## La2Y4Ge3O2 in I4/mmm
r²SCAN results
average volume per atom: 23.3 Å3/atom

## Al1 La2 Zn2 in Cmmm, No. 65
r²SCAN results
n(Al 3p) per atom summed over filled states: 2.3
centroid of the occupied Al 3p PDOS (EF = 0): -1.45 eV

## Mg2 O3 Zn1 in P-3m1, No. 164, Al_Mg center
HSE06 results
ε(1+/0) − Ev: 4.94 eV
Ec − ε(1+/0): 0.03 eV

## Ba3MgGe2O8 in P-3
r²SCAN results
Pugh's ratio B/G: 1.77
longitudinal wave speed cL: 5.34 km s⁻¹
vt: 3.03 km s⁻¹
Debye sound velocity vD: 3.37 km s⁻¹
T_Debye: 407 K
minimum lattice thermal conductivity: 1.0 W/m-K